Computed values

r2SCAN run on tetragonal PrOs4B4 (P42/n) finished: unit-cell volume (Z = 2) = 231.1 Å³
PBE run on rhombohedral Ce2RuAl3 (R-3m) finished: unit-cell volume (hexagonal axes, Z = 3) = 351.7 Å³, volume per atom = 19.54 Å³